First-principles data

LaInO3 (R-3c); r2SCAN; highest Gamma-point phonon wavenumber of the calculated cell: 647.3 1/cm
Ba2CaSnSeS3 (Pm); PET-MAD-S 1.6 (machine-learned potential); highest Gamma-point phonon wavenumber of the calculated cell: 225.3 1/cm
GaBN2 (P-4m2); BEEF-vdW; highest Gamma-point phonon wavenumber of the calculated cell: 919.4 1/cm
Na2In2Se3Te (C2); r2SCAN; highest Gamma-point phonon wavenumber of the calculated cell: 210.9 1/cm
Au2ZnCl4 (I-4); PET-OMAD-S (machine-learned potential); highest Gamma-point phonon wavenumber of the calculated cell: 275.3 1/cm
CdSnSe (P3m1); MACE-MPA-0 (machine-learned potential); highest Gamma-point phonon wavenumber of the calculated cell: 112.7 1/cm